First-principles data

[DFT-r2SCAN] ordered TiGe1.5Si0.5 (#51), temperature: 600 K: median speed of heat-carrying phonons along the highest-κ direction = 2.4 km/s, median τ_ph (heat carriers, highest-κ direction) = 4.0 ps
[DFT-r2SCAN] B3KO6Zn (#2), temperature: 300 K: median group velocity of heat-carrying phonons = 3.0 km/s, κ-weighted median phonon relaxation time = 6.4 ps
[DFT-r2SCAN] AlC3Nb4 (#194), temperature: 300 K: median speed of heat-carrying phonons along the highest-κ direction = 2.0 km/s, median τ_ph (heat carriers, highest-κ direction) = 37 ps
[r²SCAN+rVV10] CrHf3Se8 (#166), temperature: 300 K: median speed of the phonons responsible for heat conduction along the hardest heat-flow direction = 1.2 km/s, median τ_ph (heat carriers, lowest-κ direction) = 42 ps
[r²SCAN+rVV10] La3Au3Sb4 (I-43d), at 300 K: median group velocity of heat-carrying phonons = 2.0 km/s
[DFT-r2SCAN] AgGeLa3S7 (#173), temperature: 300 K: median speed of heat-carrying phonons along the highest-κ direction = 1.7 km/s, median τ_ph (heat carriers, highest-κ direction) = 11 ps
[r²SCAN+rVV10] CdCsSmTe3 (#63), temperature: 300 K: median speed of the phonons responsible for heat conduction along the hardest heat-flow direction = 0.70 km/s, median τ_ph (heat carriers, lowest-κ direction) = 14 ps
[DFT-r2SCAN] Na2TiO3 (C2/c), at 600 K: median speed of heat-carrying phonons along the highest-κ direction = 3.1 km/s, median τ_ph (heat carriers, highest-κ direction) = 2.7 ps